{"formula": "ScRuCuGa", "sg": "F-43m", "xc": "r2SCAN meta-GGA", "CIELAB lightness": 72, "color coordinate a*": -2, "b*": -4, "chroma in the CIE L*a*b* colour space": 4}
{"formula": "triclinic C20H10La2O18", "sg": "P-1", "xc": "r2SCAN+SOC", "spin-splitting energy ΔE (VB) [meV]": 0.00, "k-linear spin-splitting coefficient of the valence band [eV Å]": 0.00, "conduction band spin-splitting energy [meV]": 0.00, "conduction-band spin-splitting coefficient α [eV Å]": 0.00}